MACE-MPA-0+D3(BJ) (machine-learned potential) gives hexagonal germanium dioxide a volume of the conventional unit cell (9 atoms) of 123.9 Å³.
HSE06 hybrid DFT predicts that RuScCa$_2$O$_6$ in C2/m has a volume of the conventional unit cell of 238.2 Å³, a number of atoms in the cell of 20 and a volume per atom of 11.91 Å³.
HSE06 hybrid DFT predicts that MgCa$_2$AsSb in Cmc2$_1$ has a volume of the conventional unit cell of 560.6 Å³ and a number of atoms in the cell of 20.
r2SCAN meta-GGA predicts that IrRuFeP$_2$ in P3m1 has a volume of the conventional unit cell (5 atoms) of 65.40 Å³.
r2SCAN meta-GGA gives Sc$_3$CoN in Pm$\bar{3}$m a volume of the conventional unit cell of 83.24 Å³, a number of atoms in the cell of 5 and a volume per atom of 16.65 Å³.
vdW-DF-cx predicts that Ti2CBi2 in R-3m has a volume of the conventional unit cell (hexagonal axes, Z = 3) of 293.2 Å³.
DFT (PBEsol) predicts that Ga$_2$Zn$_3$Ag$_3$ in P$\bar{6}$m2 has a volume of the conventional unit cell (Z = 1) of 124.7 Å³.
PET-OMat-S (machine-learned potential) predicts that dicobalt nitride (Co$_2$N) in Pnnm has a volume of the conventional unit cell of 54.75 Å³, a number of formula units Z of 2 and a volume per atom of 9.124 Å³.
MEAM (force field) gives MgLi$_7$ in Im$\bar{3}$m a volume of the conventional unit cell (Z = 2) of 331.2 Å³.
MACE-MPA-0 (machine-learned potential) predicts that AuPt$_5$ in Cmmm has a volume of the conventional unit cell of 192.2 Å³ and a number of formula units Z of 2.
SevenNet-0 (machine-learned potential) predicts that InMgGaO$_4$ in R3m has a volume of the conventional unit cell (hexagonal axes) of 253.0 Å³ and a number of formula units Z of 3.
DFT (PBE) predicts that Au$_3$AgSe$_2$ in R$\bar{3}$m has a volume of the conventional unit cell (hexagonal axes) of 377.7 Å³, a number of formula units Z of 3 and a volume per atom of 20.98 Å³.
r2SCAN+U predicts that Li5Cu6(P2O7)4 in P-1 has a volume of the conventional unit cell (Z = 1) of 503.8 Å³.
r2SCAN meta-GGA gives In$_2$NiZr in Cmcm a volume of the conventional unit cell (Z = 4) of 300.0 Å³ and a volume per atom of 18.75 Å³.
r2SCAN meta-GGA gives ReLaBa$_2$O$_6$ in P$\bar{1}$ a volume of the conventional unit cell (10 atoms) of 158.5 Å³.
r2SCAN+rVV10 gives CdSrAsF in P4/nmm a volume of the conventional unit cell of 166.0 Å³, a number of formula units Z of 2 and a volume per atom of 20.75 Å³.
r2SCAN+U gives K$_2$Mn(SO$_4$)$_2$·2H$_2$O in P$\bar{1}$ a volume of the conventional unit cell (38 atoms) of 450.3 Å³.
r2SCAN meta-GGA predicts that PuIn7 in Fm-3m has a volume of the conventional unit cell of 827.2 Å³ and a number of formula units Z of 4.
r2SCAN+rVV10 predicts that MoSnHfTe$_6$ in P1 has a volume of the conventional unit cell (Z = 8) of 2169 Å³.
DFT (PBEsol) predicts that Ge$_2$InSbTe$_5$ in Cm has a volume of the conventional unit cell (Z = 2) of 524.4 Å³.
DFT (PBEsol) predicts that Au$_4$Y$_2$Mg$_3$ in P$\bar{3}$m1 has a volume of the conventional unit cell of 183.7 Å³ and a number of atoms in the cell of 9.
PET-OMAD-S (machine-learned potential) predicts that rock-salt lithium chloride in Fm$\bar{3}$m has a volume of the conventional unit cell (8 atoms) of 129.9 Å³.
DFT (PBEsol) predicts that Cu$_9$Au$_2$Pt in P$\bar{3}$m1 has a volume of the conventional unit cell of 151.5 Å³ and a number of formula units Z of 1.
HSE06 hybrid DFT gives Ag$_7$Co in I4/mmm a volume of the conventional unit cell (16 atoms) of 275.4 Å³.
r2SCAN+U predicts that NaLi4CuCo3Si3O12 in Pc has a volume of the conventional unit cell of 511.2 Å³ and a number of atoms in the cell of 48.
DFT (PBEsol) gives InSc$_2$Y$_2$N$_5$ in C2/m a volume of the conventional unit cell (40 atoms) of 509.2 Å³ and a volume per atom of 12.73 Å³.
r2SCAN meta-GGA gives lithium hexafluorostannate (Li$_2$SnF$_6$) in P$\bar{3}$1m a volume of the conventional unit cell of 95.01 Å³ and a number of formula units Z of 1.
RPBE predicts that Ga$_2$InSb$_2$As in Imm2 has a volume of the conventional unit cell (Z = 2) of 376.4 Å³.
HISS gives Sn3Ge8C in P3m1 a volume of the conventional unit cell of 281.8 Å³, a number of atoms in the cell of 12 and a volume per atom of 23.48 Å³.
r2SCAN+rVV10 gives InLaFr$_2$Cl$_6$ in Fm$\bar{3}$m a volume of the conventional unit cell of 1519 Å³ and a number of atoms in the cell of 40.
HSE06 hybrid DFT gives TiPbS$_3$ in P4mm a volume of the conventional unit cell (5 atoms) of 123.4 Å³.
r2SCAN meta-GGA predicts that PbZn$_6$S$_6$Se in R3m has a volume of the conventional unit cell (hexagonal axes, Z = 3) of 911.6 Å³.